First-principles data

We ran RPA@r2SCAN on MoCoIr2 in P4/mmm and found that its heat of formation is -0.16 eV/atom.